Computed values

compound & space group & functional & result \\
\hline
cubic SrHg & Pm$\bar{3}$m & MACE-MPA-0 (machine-learned potential) & unit cell volume (2 atoms) 65.57 Å³ \\
monoclinic Ga$_3$AlN$_3$As & Pm & HISS+SOC & conventional cell volume (8 atoms) 106.1 Å³ \\
rhombohedral BaNbAs$_2$ & R$\bar{3}$m & DFT (PBEsol) & conventional cell volume (hexagonal axes, 12 atoms) 284.1 Å³ \\
orthorhombic B$_4$PNSb$_2$ & Pmm2 & DFT (PBEsol) & unit cell volume (8 atoms) 103.6 Å³ \\